{"formula": "ZrCuGa", "sg": "#187", "xc": "r2SCAN", "volume of the unit cell (6 atoms) [Å³]": 99.03}